Calculated properties

r²SCAN predicts that Ti₂Ta₄Cr₁₁Si (P3̄m1) has a unit cell volume (18 atoms) of 242.6 Å³.
PET-MAD-S 1.6 (machine-learned potential) predicts that AuCuSn2 (P-3m1) has a cell volume (4 atoms) of 82.87 Å³.